DFT results

Compound; Symmetry; System; Theory; Remark; Result
CaCO₃; P321, trigonal; p-type transport; HSE06+SOC; -; "highest power factor over relaxation time (300 K) 22 ×10¹⁰ W/(m K² s); highest power factor over relaxation time (600 K) 33 ×10¹⁰ W/(m K² s); highest power factor over relaxation time (900 K) 33 ×10¹⁰ W/(m K² s)"
BaCaSiS₄; P2₁/m, monoclinic; conduction electrons; r²SCAN+SOC; -; "highest power factor over relaxation time (300 K) 4.2 ×10¹⁰ W/(m K² s); highest power factor over relaxation time (600 K) 12 ×10¹⁰ W/(m K² s); highest power factor over relaxation time (900 K) 23 ×10¹⁰ W/(m K² s)"
Sb₂SeS₂; C2/m, monoclinic; p-type transport; r²SCAN+SOC; The undoped crystal's own electrons and holes change the coefficient by 10 μV/K or more up to 10¹⁸ per cm³ at 900 K, and the second set's often at heavier doping and lower temperature too. Those values hang on the gap, and on giving electrons and holes the same relaxation time. r2SCAN usually makes a gap too narrow. HSE06 gives these bands a gap of 1.36 eV; highest power factor over relaxation time (with a coefficient of at least 100 microvolt per K, 300 K) 8.5 ×10¹⁰ W/(m K² s)
Ba₃P₂S₈; P3̄m1, trigonal; p-type transport; r²SCAN+SOC; -; "highest power factor over relaxation time (300 K) 6.0 ×10¹⁰ W/(m K² s); highest power factor over relaxation time (600 K) 16 ×10¹⁰ W/(m K² s); highest power factor over relaxation time (900 K) 27 ×10¹⁰ W/(m K² s)"